{"formula": "γ-sodium fluoroberyllate", "sg": "Pnma", "xc": "DFT (r2SCAN)", "rms displacement at 298 K (F, a) [Å]": 0.126, "rms displacement at 298 K (F, b) [Å]": 0.120, "rms displacement at 298 K (F, c) [Å]": 0.113}
{"formula": "Rb2YBiS4", "sg": "P2/m", "xc": "r2SCAN+rVV10", "elastic constant (C11) [GPa]": 90.1, "elastic constant (C12) [GPa]": 24.8, "elastic constant (C13) [GPa]": 29.2, "elastic constant (C22) [GPa]": 87.8, "elastic constant (C23) [GPa]": 28.4, "elastic constant (C33) [GPa]": 77.3}
{"formula": "Sc5Sb4S", "sg": "I4/mmm", "xc": "DFT (r2SCAN)", "rms displacement along one axis at 298 K (Sc) [Å]": 0.118, "rms displacement along one axis at 298 K (Sb) [Å]": 0.082, "rms displacement along one axis at 298 K (S) [Å]": 0.107}
{"formula": "TaCuZn", "sg": "I4mm", "xc": "DFT (r2SCAN)", "reflectance (450 nm) [%]": 42, "reflectance (550 nm) [%]": 41, "reflectance (633 nm) [%]": 50, "reflectance (650 nm) [%]": 52}
{"formula": "filled skutterudite LaFe4As12", "sg": "Im-3", "xc": "DFT (r2SCAN)", "remark": "has imaginary modes", "most imaginary phonon frequency [cm-1]": -117, "highest phonon frequency [cm-1]": 304}
{"formula": "Cs4CdGa12Sb6P4", "sg": "Cm", "xc": "strained cells' levels (r2SCAN, without spin-orbit coupling)", "electrons' deformation potential [eV]": 2.8}
{"formula": "Sn2S3Te", "case": "Nb incorporated on the Sn sublattice (next to 4 S and 2 Te) in a sheet, 1 in 12", "xc": "hybrid DFT (HSE06)", "remark": "doubtful: it includes the strain energy of another functional's geometry", "substitution energy [eV]": -0.97}
{"formula": "Sr2Sc2(B2O5)(BO3)2", "sg": "P-1", "case": "O vacancy defect, site 2i at 0.04 0.24 0.56, in the growth that favours it most", "xc": "r2SCAN with HSE06 band edges", "formation energy with Fermi level at valence band top (charge +2) [eV]": -5.38, "formation energy with Fermi level at valence band top (charge +1) [eV]": -1.35, "formation energy with Fermi level at valence band top (charge 0) [eV]": 2.14, "formation energy with Fermi level at valence band top (charge -1) [eV]": 7.49, "formation energy with Fermi level at valence band top (charge -2) [eV]": 13.11}
{"formula": "BiRh2Se2", "sg": "P2_1/m", "xc": "DFT (r2SCAN)", "volume [Å³ per atom]": 21.1}
{"formula": "Tl2Pb7", "sg": "P-31m", "xc": "DFT (r2SCAN)", "nearest neighbours (Pb–Pb) [Å]": 3.49, "nearest neighbours (Tl–Tl) [Å]": 3.53}
{"formula": "Cs3Rb3CdBr8", "sg": "R-3m", "xc": "r2SCAN+rVV10", "energy above hull [meV/atom]": 54, "cohesive energy [eV/atom]": 2.99, "density [g/cm³]": 3.53}
{"formula": "NaAs", "sg": "P2_1/c", "xc": "DFT (r2SCAN)", "energy above hull [meV/atom]": 0.0, "cohesive energy [eV/atom]": 2.49, "density [g/cm³]": 3.47}